Simulation summary

[r2SCAN+rVV10] YLi3I6 in C2: total magnetic moment per formula unit = 0.00 μB
[GGA-PBE] NdSH in P4/nmm (remark: another spin order may be lower): total magnetic moment per formula unit = 3.01 μB
[r2SCAN+rVV10] zinc-blende SnC in F-43m: total magnetic moment per formula unit = 0.00 μB
[r2SCAN+rVV10] TiGaAuS4 in C2/m: total magnetic moment per formula unit = 0.00 μB
[r2SCAN+U] orthorhombic GaFeO3: total magnetic moment per formula unit = 0.00 μB
[r2SCAN+rVV10] Ce2SiCl2 in R-3m: total magnetic moment per formula unit = 0.00 μB
[r²SCAN] Hf3Hg2C2 in R-3m: total magnetic moment per formula unit = 0.00 μB
[r²SCAN] ZnSc2N in P63/mmc: total magnetic moment per formula unit = 0.00 μB